ordered HgS₀.₈Te₀.₂ (space group I4̄)
functional: PET-OMat-S+D3(BJ) (machine-learned potential)
unit-cell volume: 551.6 Å³
number of atoms in the cell: 20
volume per atom: 27.58 Å³